Simulation summary

According to DFT-r2SCAN, WRu2Zn in Fm-3m (at 10 gigapascals) has a mean density of states in a window of roughly ±0.2 eV centred on EF of 0.118 states/eV per atom.

According to DFT-HSE06, Ag3AlIn2Te6 in C2 has a V/N of 33.0 Å^3/atom.

According to DFT-r2SCAN, Mg2TiSnO6 in R3 has a Fröhlich coupling constant α for electrons of 3.04, a polaron binding energy for electrons of 266 meV and an average LO phonon energy of 84 meV.

At the DFT-HSE06 level, Sr3Al2O6 in P2_1 shows a V/N of 15.7 Å^3/atom.

According to DFT-r2SCAN, Ho(IO3)3 in P2_1/c has a mean Bader basin volume V_Bader of Ho of 12.8 Å3, a mean Bader basin volume V_Bader of I of 16.4 Å3 and a mean Bader basin volume V_Bader of O of 15.0 Å3.

At the DFT-r2SCAN level, K3VMo3O13·2H2O in C2/m shows a mean Bader basin volume V_Bader of K of 19.7 Å3, a mean Bader basin volume V_Bader of V of 6.5 Å3, a mean Bader basin volume V_Bader of Mo of 9.2 Å3, a mean Bader basin volume V_Bader of O of 15.6 Å3 and a mean Bader basin volume V_Bader of H of 2.0 Å3.

According to a dielectric-dependent hybrid + SOC, the junction between potassium tantalate and strontium titanate, (001) orientation, at the in-plane lattice constant of SrTiO3 has a valence band offset of KTaO3 with respect to SrTiO3 of -0.529 eV, a computed band gap of KTaO3 of 3.854 eV and a computed band gap of SrTiO3 of 3.447 eV.

At the DFT-r2SCAN level, AuSc16Mo7O48 in Fmmm shows an elastic shear modulus of 86 GPa and a Young's modulus of 224 GPa.